formula; symmetry; functional; remark; result
TiPtPd₂ intermetallic; P4/mmm; DFT (PBEsol); -; unit cell volume (4 atoms) 58.27 Å³
N4 O1 Zr8; P4̄m2; r2SCAN meta-GGA; -; "unit cell volume 193.7 Å³; number of atoms in the cell 13"
SrCaAuSb; F-43m; vdW-DF-C09; -; "unit cell volume (Z = 4) 438.6 Å³; volume per atom 27.41 Å³"
zircon-type LuPO₄; I4₁/amd; r2SCAN meta-GGA; -; "unit cell volume 275.0 Å³; number of formula units Z 4"
Hf3 S6 Se4 Zr2; P3m1; rev-vdW-DF2; -; "unit cell volume 351.0 Å³; number of formula units Z 1"
CsAmI3; Cmcm; r2SCAN+rVV10; -; "unit cell volume 902.2 Å³; number of atoms in the cell 20; volume per atom 45.11 Å³"
Cs2 P2 Si1; Ibam; r2SCAN meta-GGA; -; "unit cell volume 669.0 Å³; number of formula units Z 4; volume per atom 33.45 Å³"
TiZrC2; P63mc; DFT-LDA; -; "unit cell volume 109.8 Å³; number of atoms in the cell 8"
Cu3AuAl4; P4/mmm; r2SCAN meta-GGA; -; "unit cell volume 110.1 Å³; number of atoms in the cell 8"
Mo3 S2 Se6 Ti1; P3m1; GFN1-xTB (tight binding); doubtful: it relaxed to a cell whose proportions differ from the given one's by over 8%; "unit cell volume 233.2 Å³; number of atoms in the cell 12; volume per atom 19.44 Å³"
barium strontium cadmium nitride BaSr₂Cd₆N₆; P3̄1m; DFT (PBEsol); -; unit cell volume (Z = 1) 250.7 Å³
chromium iron nitride CrFeN₂; P3m1; PET-OMat-S (machine-learned potential); -; "unit cell volume 40.25 Å³; number of atoms in the cell 4; volume per atom 10.06 Å³"